DFT results

We ran Boltzmann equation in the hybrid HSE06, with Hf's mass set to 91.2 on the potassium copper hafnium selenide KCuHfSe$_3$ (Cmcm, orthorhombic) (temperature: 300, mass of: Hf, mass: 91.2) and found that its relative coherence contribution to the lattice thermal conductivity at 300 K (BTE, HSE06, mass of one element modified) is 12.39 %, its relative contribution of four-phonon processes to the scattering of heat-carrying modes at 300 K, from the HSE06 Boltzmann transport equation with the atomic mass of one element modified is 14.8 %, its Λ$_{50}$% of κ$_L$ accumulation (300 K, BTE, HSE06, one element's mass changed) is 10.7 nm, its HSE06 phonon BTE thermal conductivity in the a direction at 300 K with a modified mass for one atomic species is 2.53 W m-1 K-1, its lattice thermal conductivity along the b axis at 300 K from the Boltzmann transport equation in HSE06 with the atomic mass of one element changed is 0.51 W m-1 K-1 and its c-axis κ$_L$ at 300 K (HSE06, phonon BTE, one element's mass modified) is 2.21 W m-1 K-1.